Calculated properties

Crystal & Symmetry & Method & Remark & Result & lab value \\
\hline
Ba2LaAg5S6 & C2/m, No. 12 & r2SCAN meta-GGA & - & energy above the convex hull 0.0 meV/atom; crystal binding energy relative to isolated atoms 4.13 eV per atom; crystal density 5.66 g/cm³ & - \\
C14H40N6O16 & P-1, No. 2 & r2SCAN+rVV10 & - & energy above the convex hull 101 meV/atom; crystal binding energy relative to isolated atoms 4.28 eV per atom; crystal density 1.50 g/cm³ & - \\
Rb8ZrMo6O24 & C2/m, No. 12 & r2SCAN meta-GGA & - & energy above the convex hull 0.0 meV/atom; crystal binding energy relative to isolated atoms 5.29 eV per atom; crystal density 4.03 g/cm³ & - \\
CdPu2O8 & C2/m, No. 12 & r2SCAN meta-GGA & - & energy above the convex hull 153 meV/atom; crystal binding energy relative to isolated atoms 4.79 eV per atom; crystal density 7.37 g/cm³; formation enthalpy with spin-orbit coupling -2.119 eV per atom & - \\
T′-Pr2CuO4 & - & r2SCAN meta-GGA & 4f levels left out & energy above the convex hull 0.0 meV/atom; crystal density 6.92 g/cm³; total magnetic moment without the 4f contribution 0.00 μB per formula unit & - \\
Na2LiNpS4 & P2/m, No. 10 & r2SCAN meta-GGA & - & energy above the convex hull 71 meV/atom; crystal binding energy relative to isolated atoms 4.01 eV per atom; crystal density 4.08 g/cm³; formation enthalpy with spin-orbit coupling -1.531 eV per atom & - \\
C11H20N2O2 & Pc, No. 7 & r2SCAN+rVV10 & - & energy above the convex hull 75 meV/atom; crystal binding energy relative to isolated atoms 4.48 eV per atom; crystal density 1.19 g/cm³ & - \\
SbO(AsO4) & C2/c & r2SCAN meta-GGA & - & energy above the convex hull 9 meV/atom; crystal binding energy relative to isolated atoms 4.18 eV per atom; crystal density 4.89 g/cm³; formation enthalpy with spin-orbit coupling -1.373 eV per atom & - \\
NaCu2HfCl8 & P-1 & r2SCAN+U+rVV10 & - & energy above the convex hull 34 meV/atom; crystal density 3.58 g/cm³; formation enthalpy with spin-orbit coupling -1.500 eV per atom & - \\
SrCaMgCl6 & P-31c & r2SCAN+rVV10 & - & energy above the convex hull 30 meV/atom; crystal binding energy relative to isolated atoms 4.17 eV per atom; crystal density 2.51 g/cm³ & - \\
C12H5CrF10O2P & P-1, No. 2 & r2SCAN+rVV10 & - & energy above the convex hull 534 meV/atom; crystal binding energy relative to isolated atoms 4.92 eV per atom; crystal density 2.19 g/cm³ & - \\
ErBr3 & C2/m, No. 12 & r2SCAN+rVV10 & 4f levels left out & energy above the convex hull 0.0 meV/atom; crystal density 5.05 g/cm³ & ErBr3 (FeCl3 type, R-3): density 4.93 g/cm³ \\